Sc$_4$RuAl$_3$ [P4/mmm] | r²SCAN | states at the Fermi level 0.33 per eV per atom